Computed values

Formula & Space group & System & Method & Remark & Result \\
\hline
glassy Si24.6B12.3La2.8O37.4N22.9 & - & - & r2SCAN+rVV10 & a learned potential made the glass & mass density ρm 2.820 g/cc; modulus of elasticity 105.721 GPa; mean cation coordination number 3.822; mean bond distance 1.711 Å; formation energy -2.132 eV/atom \\
BaGd2O4 & Pnma & - & r²SCAN & - & mass per unit volume 7.57 g/cc; formation energy ΔEcp relative to the most competing phases -32 meV atom⁻¹; E_coh 6.54 eV/atom \\
glassy germanium-arsenic-antimony-selenium (28 at.% Ge, 26 at.% As, 15 at.% Sb and 31 at.% Se) & - & - & r2SCAN+rVV10 & a learned potential made the glass & dens. 5.03 g/cc \\
La2GdScRuI5 & P1 & - & r²SCAN & - & mass per unit volume 5.52 g/cc; formation energy ΔEcp relative to the most competing phases 69 meV atom⁻¹; E_coh 4.14 eV/atom \\
melt-quenched amorphous iron-zirconium-phosphorus (62 at.% Fe, 20 at.% Zr and 18 at.% P) & - & - & r²SCAN & a learned potential made the glass & dens. 6.91 g/cc \\
CsK6Lu7Hf5O24 & P1 & - & r²SCAN & - & mass per unit volume 6.47 g/cc; formation energy ΔEcp relative to the most competing phases 49 meV atom⁻¹; E_coh 6.43 eV/atom \\
Sc3Bi2Se & Immm & - & r²SCAN & - & mass per unit volume 7.03 g/cc; formation energy ΔEcp relative to the most competing phases 50 meV atom⁻¹; E_coh 4.32 eV/atom; total density of states (TDOS) at EF 0.42 per eV per atom \\
Mg3AlSb2P & C2221 & - & r2SCAN+rVV10 & - & mass per unit volume 3.38 g/cc; formation energy ΔEcp relative to the most competing phases 131 meV atom⁻¹; E_coh 3.05 eV/atom \\
Fe2Al3Si & Fd-3m & - & r²SCAN & - & mass per unit volume 4.75 g/cc; formation energy ΔEcp relative to the most competing phases 8 meV atom⁻¹; E_coh 4.38 eV/atom; total density of states (TDOS) at EF 0.32 per eV per atom \\
LiMn2Pd3 & Pmma & - & r²SCAN & - & mass per unit volume 8.42 g/cc; formation energy ΔEcp relative to the most competing phases -1 meV atom⁻¹; E_coh 3.89 eV/atom; total density of states (TDOS) at EF 0.19 per eV per atom \\
La2YMgO5Cl & Pcca & - & r2SCAN+rVV10 & - & mass per unit volume 5.59 g/cc; formation energy ΔEcp relative to the most competing phases 71 meV atom⁻¹; E_coh 6.54 eV/atom \\
AuSbF2 & C2 & - & r2SCAN+rVV10 & - & mass per unit volume 8.56 g/cc; formation energy ΔEcp relative to the most competing phases 37 meV atom⁻¹; E_coh 3.74 eV/atom; total density of states (TDOS) at EF 0.11 per eV per atom \\
Ti2Ta2C3O & R-3m & - & r²SCAN & - & mass per unit volume 9.98 g/cc; formation energy ΔEcp relative to the most competing phases 37 meV atom⁻¹; E_coh 7.69 eV/atom; total density of states (TDOS) at EF 0.36 per eV per atom \\
Ag4Ta7NbF48 & P1 & - & r2SCAN+D4 & - & mass per unit volume 5.18 g/cc; formation energy ΔEcp relative to the most competing phases -1 meV atom⁻¹ \\
Ag5Zn4Al & P4/mmm & - & revTPSS & - & mass per unit volume 9.02 g/cc; total density of states (TDOS) at EF 0.24 per eV per atom \\
Nb5C2 & C2/c & - & r²SCAN & - & mass per unit volume 7.83 g/cc; formation energy ΔEcp relative to the most competing phases 89 meV atom⁻¹; E_coh 7.19 eV/atom; total density of states (TDOS) at EF 0.55 per eV per atom \\
LaBiRuO5 & P-1 & - & r2SCAN+rVV10 & - & mass per unit volume 7.89 g/cc; formation energy ΔEcp relative to the most competing phases 28 meV atom⁻¹; E_coh 5.53 eV/atom \\
glassy germanium-tellurium-selenium (21 at.% Ge, 11 at.% Te and 68 at.% Se) & - & - & r2SCAN+rVV10 & a learned potential made the glass & mass density ρm 4.394 g/cc; modulus of elasticity 14.7 GPa; average coordination number 2.43; mean bond distance 2.415 Å; formation energy -0.103 eV/atom \\
Sc2TcCu & Fm-3m & - & r2SCAN+rVV10 & - & mass per unit volume 6.30 g/cc; formation energy ΔEcp relative to the most competing phases 24 meV atom⁻¹; E_coh 5.04 eV/atom; total density of states (TDOS) at EF 0.47 per eV per atom \\
Na2ZnSe2 & Ibam & - & r²SCAN & - & mass per unit volume 3.79 g/cc; formation energy ΔEcp relative to the most competing phases 6 meV atom⁻¹; E_coh 2.85 eV/atom \\
TaMoNiAl & F-43m & under uniaxial strain of +0.75% in the [001] direction & r²SCAN & - & mass per unit volume 10.22 g/cc; average distance from each atom to its closest neighbor 2.675 Å; shortest Mo–X distance (X in the first shell) 2.675 Å; distance from Mo to its farthest first-shell neighbor 2.675 Å; mean transverse strain ε_trans -0.233 % \\
Sr3(BO3)As & P63/mmc & - & r²SCAN & - & mass per unit volume 4.19 g/cc; formation energy ΔEcp relative to the most competing phases -52 meV atom⁻¹; E_coh 5.47 eV/atom \\
amorphous Cu61Si39 & - & - & r²SCAN & a learned potential made the glass; some cells are partly ordered & dens. 6.29 g/cc \\
glassy germanium-arsenic-selenium (27 at.% Ge, 12 at.% As and 61 at.% Se) & - & - & r2SCAN+rVV10 & a learned potential made the glass & mass density ρm 4.299 g/cc; modulus of elasticity 17.626 GPa; average coordination number 2.643; mean bond distance 2.401 Å; formation energy -0.153 eV/atom \\
ZrVGe & I4/mmm & - & r²SCAN & - & mass per unit volume 6.94 g/cc; formation energy ΔEcp relative to the most competing phases -87 meV atom⁻¹; E_coh 5.50 eV/atom; total density of states (TDOS) at EF 0.34 per eV per atom \\
Pa2ReC2 & I4/mmm & - & r²SCAN & - & mass per unit volume 13.76 g/cc; formation energy ΔEcp relative to the most competing phases 73 meV atom⁻¹; E_coh 7.49 eV/atom; total density of states (TDOS) at EF 0.90 per eV per atom \\
Mg4Mn3RuAl4 & Immm & - & PBEsol & - & mass per unit volume 3.597 g/cc; average distance from each atom to its closest neighbor 2.566 Å; lattice constant a 5.594 Å; length of lattice vector b 8.326 Å; c 9.338 Å; mean interatomic distance between ruthenium and its 10 nearest neighbouring atoms 2.647 Å \\
AgGe32Si31 & P-43m & - & r²SCAN & - & mass per unit volume 4.00 g/cc; formation energy ΔEcp relative to the most competing phases 50 meV atom⁻¹; E_coh 4.20 eV/atom; total density of states (TDOS) at EF 0.18 per eV per atom \\
Ti3Se4Te2 & C2/m & - & r2SCAN+D3(BJ) & - & mass per unit volume 5.560 g/cc; average distance from each atom to its closest neighbor 2.583 Å; lattice constant a 14.11 Å; length of lattice vector b 3.596 Å; c 8.860 Å; β (conventional cell) 108.2 ° \\
amorphous Si81Sr19 oxide & - & - & a learned potential & - & ρ_mass 2.669 g/cc; atomic number density 66.055 atoms/nm³; mean cation coordination number 4.497 \\
CaPdMg6 & P4/mmm & - & r²SCAN & - & mass per unit volume 2.405 g/cc; average distance from each atom to its closest neighbor 2.843 Å; lattice constant a 4.454 Å; c 10.18 Å; average first-shell bond length around the Mg site 3.024 Å \\
RbSbF6 & R-3 & - & r2SCAN+rVV10 & - & mass per unit volume 4.35 g/cc; formation energy ΔEcp relative to the most competing phases -271 meV atom⁻¹; E_coh 3.95 eV/atom \\